ThCr2Si2-type SrCo2Si2 in I4/mmm, #139 by r2SCAN => average atomic volume at 300 K 16.70 Å^3/atom, theoretical density at a temperature of 300 K 5.20 g/cm^3, static bulk modulus B0 69 GPa, bulk modulus of elasticity at 0 K 68 GPa